Simulation summary

crystal, space group, case, functional, formation energy [eV]
HgZn2S3, R3, "neutral Zn-on-Hg antisite (site 1 of 2), 24-atom cell, from the pure elements", PBEsol, -1.35
KYRuH6, F-43m, "neutral Y vacancy, 72-atom cell, from the pure elements", MACE-MPA-0 (machine-learned potential), 3.49
rhombohedral CaRuPd2Ga4, "R-3m, no. 166", "neutral vacancy on the Ca sublattice (VCa), 32-atom supercell, referenced to the pure elements", r2SCAN, 3.14
cubic ScCu6O8, "Fm-3m, no. 225", "neutral interstitial Sc (Sc_i), 30-atom supercell, referenced to the pure elements", PBEsol, -3.52